DFT (r2SCAN) gives a largely disordered BeTi/amorphous HfSiO4 stack, with 4.5 O/nm² at the interface (remark: a learned potential made the glass) a vacuum work function of the separated metal slab of 3.676 eV.